Calculated properties

At the DFT-PBE level, VAl5 [R-3c, rhombohedral] (-1% biaxial strain in the (0001) plane) shows a strain normal to the (0001) plane of 0.460 %.

According to DFT-PBEsol, β-SrCN2 [R-3m] (+0.8% biaxial strain in the (0001) plane) has a strain normal to the (0001) plane of -0.528 %.

At the DFT-PBEsol level, GaAlP2 [P3m1, trigonal] (+2% biaxial strain in the (0001) plane) shows a strain normal to the (0001) plane of -0.868 %.

At the DFT-PBEsol level, ScAlN2 [P3m1, trigonal] (-1.2% biaxial strain in the (0001) plane) shows a strain normal to the (0001) plane of 1.664 %.

According to DFT-PBEsol, BeZn2S2Se [P3m1, trigonal] (+1.5% biaxial strain in the (0001) plane) has a strain normal to the (0001) plane of -0.854 %.

According to DFT (r2SCAN), NaNCO [R3m, rhombohedral] (+2.4% biaxial strain in the (0001) plane) has a strain normal to the (0001) plane of -1.145 %.

At the DFT-PBE level, RuNiBi2 [P-3m1] (+0.8% biaxial strain in the (0001) plane) shows a strain normal to the (0001) plane of -0.714 %.

According to DFT-PBEsol, Mg4Zn4S5Se3 [R3m, rhombohedral] (-1% biaxial strain in the (0001) plane) has a strain normal to the (0001) plane of 0.726 %.